Calculated properties

r2SCAN predicts that tetragonal MnGaAl₂ [I4/mmm, #139] has a rigidity modulus of 54.3 GPa, an E-modulus of 135 GPa, a Poisson's ratio σ of 0.24, a volumetric mass density of 5.07 g/cm3, a bulk modulus −V(∂P/∂V) of 86.1 GPa and a universal anisotropy factor AU of 0.30. r2SCAN+rVV10 predicts that rhombohedral Ba₈NSe₃S₃ [R3̄m, #166] has a rigidity modulus of 22.1 GPa, an E-modulus of 56.0 GPa, a Poisson's ratio σ of 0.27, a volumetric mass density of 4.52 g/cm3, a bulk modulus −V(∂P/∂V) of 40.1 GPa and a universal anisotropy factor AU of 0.75. r2SCAN+U gives monoclinic Fe₃O₂F₅ [Cc, #9] a rigidity modulus of 51 GPa and an E-modulus of 130 GPa. r2SCAN predicts that rhombohedral CaCo₁₂B₆ [R3̄m, #166] has a rigidity modulus of 111 GPa, an E-modulus of 281 GPa, a Poisson's ratio σ of 0.27, a volumetric mass density of 7.22 g/cm3, a bulk modulus −V(∂P/∂V) of 206 GPa and a universal anisotropy factor AU of 0.19. In experiments on MgAl2O4 (Pnma), the bulk modulus is 213 GPa (calcium ferrite type, equation-of-state fit, K' fixed to 4). In experiments on MgAl2O4 (Fd-3m), the shear modulus is 108 GPa. In experiments on MgAl2O4 (spinel, Fd-3m), the Young's modulus is 240 GPa (ceramic, 293 K), the Poisson's ratio is 0.26 (polycrystal) and the density is 3.58 g/cm³. r2SCAN gives CaFe2O4-type MgAl₂O₄ a rigidity modulus of 133 GPa, an E-modulus of 331 GPa, a Poisson's ratio σ of 0.24, a volumetric mass density of 3.95 g/cm3, a bulk modulus −V(∂P/∂V) of 216 GPa and a universal anisotropy factor AU of 0.36. r2SCAN gives monoclinic Zr₂TiPd₄As₄ [Pm, #6] a rigidity modulus of 56.6 GPa, an E-modulus of 149 GPa, a Poisson's ratio σ of 0.32, a volumetric mass density of 8.18 g/cm3, a bulk modulus −V(∂P/∂V) of 135 GPa and a universal anisotropy factor AU of 0.23. r2SCAN predicts that monoclinic Ca₃Y₂Sb₃O₁₄ [C2/m, #12] has a rigidity modulus of 83.6 GPa, an E-modulus of 211 GPa, a Poisson's ratio σ of 0.26, a volumetric mass density of 5.13 g/cm3, a bulk modulus −V(∂P/∂V) of 143 GPa and a universal anisotropy factor AU of 0.23. r2SCAN predicts that Nb₂InC MAX phase [P6₃/mmc, #194] has a rigidity modulus of 104 GPa and an E-modulus of 259 GPa. r2SCAN gives triclinic Ba₂GaF₈ [P1̄, #2] a rigidity modulus of 20.6 GPa, an E-modulus of 54.8 GPa, a Poisson's ratio σ of 0.33, a volumetric mass density of 5.11 g/cm3, a bulk modulus −V(∂P/∂V) of 53.3 GPa and a universal anisotropy factor AU of 2.4. r2SCAN predicts that orthorhombic Ta₆Mo₅Pt [Immm, #71] has a rigidity modulus of 107 GPa and an E-modulus of 280 GPa. Experiment gives Ga2O3 (β, C2/m) a shear modulus of 88 GPa (Voigt average from measured single-crystal stiffnesses) and a Young's modulus of 228 GPa (Voigt average from measured single-crystal stiffnesses). r2SCAN gives monoclinic Ga₂O₃ [Cc, #9] a rigidity modulus of 30 GPa and an E-modulus of 79 GPa. r2SCAN+rVV10 predicts that trigonal Be₃TeSe₂ [P3₁, #144] has a rigidity modulus of 51 GPa and an E-modulus of 125 GPa. r2SCAN+rVV10 predicts that rhombohedral Cd₅SeS₄ [R3m, #160] has a rigidity modulus of 15.7 GPa, an E-modulus of 43.3 GPa, a Poisson's ratio σ of 0.38, a volumetric mass density of 4.98 g/cm3, a bulk modulus −V(∂P/∂V) of 61.0 GPa and a universal anisotropy factor AU of 1.5. r2SCAN+rVV10 gives K3Hg8In3 [Immm] a rigidity modulus of 9 GPa and an E-modulus of 24 GPa. r2SCAN+rVV10 predicts that orthorhombic SrAg₂GeTe₄ [I222, #23] has a rigidity modulus of 12.6 GPa, an E-modulus of 33.6 GPa, a Poisson's ratio σ of 0.33, a volumetric mass density of 6.04 g/cm3, a bulk modulus −V(∂P/∂V) of 31.1 GPa and a universal anisotropy factor AU of 0.91. r2SCAN+U gives TbBiV2W2O12 [Pc] a rigidity modulus of 86 GPa and an E-modulus of 215 GPa. r2SCAN predicts that monoclinic KBPO₄F [Cc, #9] has a rigidity modulus of 29.2 GPa, an E-modulus of 70.8 GPa, a Poisson's ratio σ of 0.21, a volumetric mass density of 2.64 g/cm3, a bulk modulus −V(∂P/∂V) of 37.5 GPa and a universal anisotropy factor AU of 0.89. r2SCAN gives cubic CrAl₇ [Fm3̄m, #225] a rigidity modulus of 49 GPa and an E-modulus of 126 GPa. r2SCAN predicts that hexagonal Y₃InN₂ [P6₃/mmc, #194] has a rigidity modulus of 70.1 GPa, an E-modulus of 173 GPa, a Poisson's ratio σ of 0.23, a volumetric mass density of 5.98 g/cm3, a bulk modulus −V(∂P/∂V) of 107 GPa and a universal anisotropy factor AU of 0.03. r2SCAN gives orthorhombic Tb₃Tl₅ [Cmcm, #63] a rigidity modulus of 24.6 GPa, an E-modulus of 65.1 GPa, a Poisson's ratio σ of 0.32, a volumetric mass density of 11.7 g/cm3, a bulk modulus −V(∂P/∂V) of 61.7 GPa and a universal anisotropy factor AU of 0.26. r2SCAN gives orthorhombic Ti₃Mo₂Ir [Cmmm, #65] a rigidity modulus of 63.8 GPa, an E-modulus of 173 GPa, a Poisson's ratio σ of 0.36, a volumetric mass density of 9.55 g/cm3, a bulk modulus −V(∂P/∂V) of 205 GPa and a universal anisotropy factor AU of 0.38. r2SCAN gives orthorhombic La₁₂Si₅Bi [Immm, #71] a rigidity modulus of 21.1 GPa, an E-modulus of 54.9 GPa, a Poisson's ratio σ of 0.30, a volumetric mass density of 6.06 g/cm3, a bulk modulus −V(∂P/∂V) of 45.6 GPa and a universal anisotropy factor AU of 0.05. r2SCAN gives orthorhombic TlAlSiO₄ [Pnma, #62] a rigidity modulus of 34.0 GPa, an E-modulus of 86.5 GPa, a Poisson's ratio σ of 0.27, a volumetric mass density of 5.10 g/cm3, a bulk modulus −V(∂P/∂V) of 50.8 GPa and a universal anisotropy factor AU of 1.6. r2SCAN gives Nd4CuMn3P3O4Te [P4/nmm] a rigidity modulus of 39 GPa and an E-modulus of 101 GPa. r2SCAN+rVV10 predicts that orthorhombic LiTeBr₄ [Cccm, #66] has a rigidity modulus of 13 GPa and an E-modulus of 34 GPa. r2SCAN+rVV10 gives tetragonal In₂BiAs [I4̄2d, #122] a rigidity modulus of 21.9 GPa, an E-modulus of 56.9 GPa, a Poisson's ratio σ of 0.30, a volumetric mass density of 6.54 g/cm3, a bulk modulus −V(∂P/∂V) of 47.7 GPa and a universal anisotropy factor AU of 0.69. r2SCAN gives tetragonal Sr₂AuZn₄Ge₃ [P4̄m2, #115] a rigidity modulus of 31.1 GPa, an E-modulus of 80.9 GPa, a Poisson's ratio σ of 0.30, a volumetric mass density of 7.00 g/cm3, a bulk modulus −V(∂P/∂V) of 67.6 GPa and a universal anisotropy factor AU of 0.11. r2SCAN predicts that orthorhombic Sc₇Rh₂Te₂ [Imm2, #44] has a rigidity modulus of 35 GPa and an E-modulus of 91 GPa. r2SCAN predicts that Ba4AgAu3 [Pmm2] has a rigidity modulus of 12.6 GPa, an E-modulus of 33.1 GPa, a Poisson's ratio σ of 0.32, a volumetric mass density of 7.56 g/cm3, a bulk modulus −V(∂P/∂V) of 30.2 GPa and a universal anisotropy factor AU of 0.42. r2SCAN+U gives monoclinic CrV₃O₉ [C2/c, #15] a rigidity modulus of 30.5 GPa, an E-modulus of 74.4 GPa, a Poisson's ratio σ of 0.22, a volumetric mass density of 2.97 g/cm3, a bulk modulus −V(∂P/∂V) of 42.4 GPa and a universal anisotropy factor AU of 0.72. r2SCAN gives Cu4NiS4 [I-42m] a rigidity modulus of 30.8 GPa, an E-modulus of 82.5 GPa, a Poisson's ratio σ of 0.34, a volumetric mass density of 5.02 g/cm3, a bulk modulus −V(∂P/∂V) of 86.2 GPa and a universal anisotropy factor AU of 0.32. r2SCAN predicts that calcite-type TiBO₃ has a rigidity modulus of 78 GPa and an E-modulus of 205 GPa.